Computed values

Calculations on interstitial Ca in CaCN2 in R-3m with r2SCAN with HSE06 band edges (remark: further charges may be stable) yield an E(2+/+) - E_VBM of 2.49 eV, an E_CBM - E(2+/+) of 2.33 eV, an E(+/0) - E_VBM of 3.03 eV and an E_CBM - E(+/0) of 1.79 eV.
With r2SCAN with HSE06's shift, we obtain for non-crystalline Hf₀.₉₁Al₀.₀₉O₁.₉₅₅ (remark: a learned potential made the glass) a calculated Tauc gap of 5.53 eV and a refractive index at 633 nm of 2.049.
With a dielectric-dependent hybrid+SOC, we obtain for the potassium niobate–LaGa₀.₂₅Sc₀.₇₅O₃ heterointerface, pseudomorphic on SrTiO₃(001) a barrier height for holes going from KNbO₃ to LaGa₀.₂₅Sc₀.₇₅O₃ of -0.0773 eV, a calculated E_g(KNbO₃) of 2.98 eV and a calculated E_g(LaGa₀.₂₅Sc₀.₇₅O₃) of 6.41 eV.
With r2SCAN+rVV10, we obtain for MgMoTeO6 in P21212 a minimum molybdenum–oxygen bond distance d_min of 1.71 angstrom, a minimum tellurium–oxygen bond distance d_min of 1.89 angstrom and a minimum magnesium–oxygen bond distance d_min of 2.05 angstrom.